First-principles data

HSE06 run on orthorhombic Li4TaSb11O32 [Fmmm] finished: E_f = -1.58 eV atom⁻¹
r²SCAN+rVV10 run on monoclinic Li3IBr2 [Cc] finished: E_f = -1.60 eV atom⁻¹
PBEsol run on orthorhombic Zn4TeSSe2 [P2221], superlattice with 2/2 periodicity finished: E_f = -0.61 eV atom⁻¹
PBEsol run on CaAl2Ga2O7 [P-1] finished: E_f = -2.61 eV atom⁻¹